Q: What does r2SCAN+rVV10 give for trigonal Sb5TiY4 (space group P-3m1)?
A: The unit-cell volume (10 atoms) is 281.9 Å³.